compound & space group & method & unit cell volume (28 atoms) [Å³] \\
\hline
Fe4Ni2Pt & P4/mmm & r2SCAN meta-GGA & 339.4 \\